formula & space group & theory & formation energy [eV per atom] \\
\hline
orthorhombic BVO & - & r2SCAN+rVV10 & -2.16 \\
monoclinic Co2 Ga3 La3 & C2/m & r2SCAN & -0.46 \\